Simulation summary

Y10Rh3Pd27 (I4), interstitial C
functional: r²SCAN
E_b of one added C atom: 1.74 eV
effective volume of one added carbon atom: 4.0 Å3
change in the cell's net magnetic moment due to a single carbon interstitial: -2.37 Bohr magnetons